DFT results

IrAl3 in P63/mmc
functional: r²SCAN
calculated bandgap energy: 0.00 eV

trigonal SnInO$_{3}$ in P$\bar{3}$1m, trigonal
functional: PBEsol+D3
calculated bandgap energy: 0.88 eV